Calculations on a sheet of SrO₄Cl₂ (space group Ccce, orthorhombic) (thickness of 2 layers) with PBEsol+D3 yield a cleavage energy of 0.37 J/m2. With HSE06+D3, we obtain for a sheet of NbS₂H (space group R3m, rhombohedral) (thickness 1 layer) a cleavage energy of 0.33 J/m2. Calculations on a sheet of As2Se3 (space group P-3m1) (3 layers) with rVV10 yield a cleavage energy of 0.40 J/m2. Calculations on a sheet of ordered ScOCl₀.₅Br₀.₅ (space group Pmm2, orthorhombic) (thickness of 2 layers) with SevenNet-0+D3(BJ) (machine-learned potential) yield a cleavage energy of 0.23 J/m2. With PET-OMAD-S+D3(BJ) (machine-learned potential), we obtain for a sheet of CoAsO₄ (space group C2/m, monoclinic) (thickness 1 layer) a cleavage energy of 0.43 J/m2. Calculations on a sheet of ordered InSe₀.₅S₀.₅ (space group Imm2, orthorhombic) (thickness of 2 layers) with PET-OMAD-S+D3(BJ) (machine-learned potential) yield a cleavage energy of 0.49 J/m2. Calculations on a sheet of Fe₂NiTe₂ (iron nickel telluride) (space group Ibam, orthorhombic) (thickness 1 layer) with r2SCAN+D3(BJ) yield a cleavage energy of 0.41 J/m2. With r2SCAN+D3(BJ), we obtain for a sheet of ScHCl (space group R-3m, rhombohedral) (thickness of 2 layers) a cleavage energy of 0.30 J/m2. Calculations on a sheet of NbMoS4 (space group Cm) (1 layer) with r2SCAN+D3(BJ) yield a cleavage energy of 0.49 J/m2. With DFT-LDA, we obtain for a sheet of BiSb₂Te₄ (space group R-3m, rhombohedral) (thickness of 2 layers) (remark: doubtful: differences from other cells or methods may come from unequal k-meshes, smearings or other settings) a cleavage energy of 0.39 J/m2. With r2SCAN+rVV10, we obtain for a sheet of YFeF₆ (yttrium iron fluoride) (space group C2/m, monoclinic) (thickness of 2 layers) a cleavage energy of -0.10 J/m2. With rVV10, we obtain for a sheet of CaMgSbI (space group R-3m) (2 layers) a cleavage energy of 0.24 J/m2. Calculations on a sheet of CdPSe₂S (space group C2/m, monoclinic) (thickness 1 layer) with r2SCAN+D3(BJ)-ATM yield a cleavage energy of 0.22 J/m2. Calculations on a sheet of LiScI4 (space group C2/m) (4 layers) with rVV10 yield a cleavage energy of 0.28 J/m2. With r2SCAN+D3(BJ), we obtain for a sheet of aluminum monoselenide (AlSe) (space group P6₃mc, hexagonal) (thickness 1 layer) a cleavage energy of 0.24 J/m2. With r2SCAN+rVV10, we obtain for a sheet of MgSnO₂ (magnesium tin oxide) (space group Pmm2, orthorhombic) (thickness 1 layer) a cleavage energy of 0.35 J/m2. Calculations on a sheet of ordered Hf₀.₅Zr₀.₅SSe (space group C2/m, monoclinic) (thickness of 5 layers) with rVV10 yield a cleavage energy of 0.39 J/m2. Calculations on a sheet of silicon phosphide (SiP) (space group R-3m, rhombohedral) (thickness of 2 layers) with DFT-LDA yield a cleavage energy of 0.20 J/m2. Calculations on a sheet of LaFI2 (space group P63/mmc) (4 layers) with r2SCAN+D3(BJ) yield a cleavage energy of 0.21 J/m2. With rVV10, we obtain for a sheet of ZrSnS4 (space group C2/m) (1 layer) a cleavage energy of 0.35 J/m2. With rVV10, we obtain for a sheet of HfSn₃S₄Se₄ (space group Cm, monoclinic) (thickness of 2 layers) a cleavage energy of 0.37 J/m2. Calculations on a sheet of Hf4SSe6Te (space group Cm) (1 layer) with HSE06+D3 yield a cleavage energy of 0.23 J/m2. Calculations on a sheet of ordered Hf₀.₅Zr₀.₅S₂ (space group C2/c, monoclinic) (thickness of 2 layers) with r2SCAN+D3(BJ) yield a cleavage energy of 0.36 J/m2. Calculations on a sheet of V2CdCl6 (space group C2/m) (2 layers) with rVV10 (remark: not the ground state) yield a cleavage energy of 0.27 J/m2.